At the PBEsol+DMFT level, hexagonal ZrNbMoN3 (space group P6322, #182) shows a coefficient of the T-linear term in the electronic heat capacity of 4.626 mJ/(mol K²).
According to PBEsol+DMFT, tetragonal Fe2PtAl3 (space group P4/mmm, #123) has a coefficient of the T-linear term in the electronic heat capacity of 19.134 mJ/(mol K²).
At the PBEsol+DMFT level, monoclinic PdPtCu2O4 (space group P2/m, #10) (uniaxial strain ε = -1% along [001]) shows a coefficient of the T-linear term in the electronic heat capacity of 35.208 mJ/(mol K²).
At the PBEsol+DMFT level, cubic Mo3Cu (space group Pm-3n, #223) shows a coefficient of the T-linear term in the electronic heat capacity of 7.256 mJ/(mol K²).
At the PBEsol+DMFT level, a 2D form of monoclinic NiTa2S6 (space group C2/m, #12) (1-layer slab) shows a coefficient of the T-linear term in the electronic heat capacity of 4.257 mJ/(mol K²).
According to PBEsol+DMFT, Mo12CoIr3 (space group Fm-3) has a coefficient of the T-linear term in the electronic heat capacity of 65.18 mJ/(mol K²).
At the PBEsol+DMFT level, orthorhombic Ni5Al3 (space group Cmmm, #65) (-1% biaxial strain parallel to (100)) shows a coefficient of the T-linear term in the electronic heat capacity of 10.704 mJ/(mol K²).
At the PBEsol+DMFT level, monoclinic NiPd4Se (space group C2/m, #12) (constrained to the Pd4PtSe lattice) shows a coefficient of the T-linear term in the electronic heat capacity of 20.634 mJ/(mol K²).
At the PBEsol+DMFT level, FeO2 (space group P42nm) (+1.6% uniaxial strain along [100]) shows a coefficient of the T-linear term in the electronic heat capacity of 60.21 mJ/(mol K²).
According to PBEsol+DMFT, hexagonal Co4Cu3Pd (space group P-6m2, #187) has a coefficient of the T-linear term in the electronic heat capacity of 176.08 mJ/(mol K²).
According to PBEsol+DMFT, rhombohedral Fe7Cr6 (space group R-3m, #166) (+2% biaxial strain parallel to (0001)) has a coefficient of the T-linear term in the electronic heat capacity of 81.87 mJ/(mol K²).
At the PBEsol+DMFT level, tetragonal HfFeGa5 (space group P4/mmm, #123) (uniaxial strain ε = -1.2% along [100]) shows a coefficient of the T-linear term in the electronic heat capacity of 7.147 mJ/(mol K²).
At the PBEsol+DMFT level, the (311) L12 VPt3 surface (4.7 Å thin film) shows a coefficient of the T-linear term in the electronic heat capacity of 9.916 mJ/(mol K²).
According to PBEsol+DMFT, tetragonal Nb2TiMo (space group P4/mmm, #123) has a coefficient of the T-linear term in the electronic heat capacity of 15.000 mJ/(mol K²).
According to PBEsol+DMFT, A15 Cr3Si has a coefficient of the T-linear term in the electronic heat capacity of 7.708 mJ/(mol K²).
According to PBEsol+DMFT, HfFe2Al (space group Fm-3m) has a coefficient of the T-linear term in the electronic heat capacity of 24.636 mJ/(mol K²).